DFT results

Cu2ZnGeTe4 [I-4] / DFT-r2SCAN / unit cell volume: 434.9 Å³ / number of formula units Z: 2 / volume per atom: 27.18 Å³
Au2VSb [I4/mcm] / r²SCAN+rVV10 / unit cell volume: 613.1 Å³ / number of formula units Z: 8 / volume per atom: 19.16 Å³
W2S3Se [P-3m1] / rev-vdW-DF2 / volume of the conventional unit cell: 224.0 Å³ / number of formula units Z: 2
CaGa₂AsH₂ [P1, #1] / DFT-r2SCAN / unit-cell volume: 209.4 Å³ / number of atoms in the cell: 12 / volume per atom: 17.45 Å³
Ta₄WHf₂C₇ [Cm, #8] / DFT-r2SCAN / unit cell volume (28 atoms): 318.0 Å³
TiTa8AlC6 [P-6m2] / DFT-PBEsol / unit cell volume: 204.4 Å³ / number of atoms in the cell: 16
InBi2Se4 [R-3m] / rVV10 / unit cell volume (hexagonal axes): 610.8 Å³ / number of atoms in the cell: 21 / volume per atom: 29.09 Å³
InSnTe₂ [P4/mmm, #123] / MACE-MPA-0 (machine-learned potential) / volume of the conventional unit cell: 128.2 Å³ / number of formula units Z: 1
La₂HBr₃ [C2/m, #12] / r²SCAN+rVV10 / unit cell volume: 682.1 Å³ / number of atoms in the cell: 24
CsHfI₃ [P6₃/mmc, #194] / DFT-r2SCAN / unit cell volume: 400.7 Å³ / number of formula units Z: 2
Ca₃MgSe₄ [Imm2, #44] / DFT (LDA) / unit cell volume: 452.7 Å³ / number of formula units Z: 2
Hf₂Ga [I4/mcm, #140] / DFT-r2SCAN / cell volume (12 atoms): 235.0 Å³